When Ga3NAs2 (I-4m2, no. 119) is calculated with PBEsol, the unit-cell volume (Z = 2) is 219.6 Å³ and the volume per atom is 18.30 Å³.

When KAlVF6 (Imma, no. 74) is calculated with r2SCAN+U, the unit-cell volume is 501.5 Å³, the number of formula units Z is 4 and the volume per atom is 13.93 Å³.

When Zr4AsN3 (Pm-3m, no. 221) is calculated with r²SCAN, the unit-cell volume is 114.6 Å³ and the number of formula units Z is 1.

When Sr2HfTe4 (Pbam) is calculated with PBEsol, the unit-cell volume is 470.6 Å³ and the number of formula units Z is 2.

When KRb3Te2Br8I4 (Pm, no. 6) is calculated with PBEsol, the unit-cell volume is 667.3 Å³ and the number of atoms in the cell is 18.

We ran rVV10 on H2As2ZrO6 (P-3m1, no. 164) and found that its unit-cell volume is 152.1 Å³ and its number of atoms in the cell is 11.

We ran PBEsol on TiTa2NbAl8 (Imm2, no. 44) and found that its unit-cell volume is 378.5 Å³ and its number of formula units Z is 2.

We ran rev-vdW-DF2 on Pt5PdSe12 (C2/m, no. 12) and found that its unit-cell volume is 779.0 Å³ and its number of atoms in the cell is 36.

When α-quartz-type GaAsO4 (P3121, no. 152) is calculated with r2SCAN+rVV10, the unit-cell volume (18 atoms) is 239.6 Å³.

When In2AlGaP2Sb2 (Cm, no. 8) is calculated with r²SCAN, the unit-cell volume (16 atoms) is 434.7 Å³ and the volume per atom is 27.17 Å³.

We ran r²SCAN on BiNbO4 (P-1, no. 2) and found that its unit-cell volume (Z = 4) is 330.0 Å³ and its volume per atom is 13.75 Å³.

We ran HSE06 on half-Heusler TaRuSb and found that its unit-cell volume is 229.9 Å³, its number of atoms in the cell is 12 and its volume per atom is 19.16 Å³.

When Ca2LaTaO6 (R-3) is calculated with MACE-MPA-0 (machine-learned potential), the unit-cell volume (hexagonal axes, 30 atoms) is 444.3 Å³.

When CuY3N (Pm-3m, no. 221) is calculated with LDA, the unit-cell volume (Z = 1) is 100.0 Å³.

When Co3Fe (Pm-3m, no. 221) is calculated with PBE, the unit-cell volume (Z = 1) is 44.58 Å³.

When Co6IrGe4 (P3m1, no. 156) is calculated with HSE06 (remark: doubtful), the unit-cell volume is 147.6 Å³, the number of formula units Z is 1 and the volume per atom is 13.42 Å³.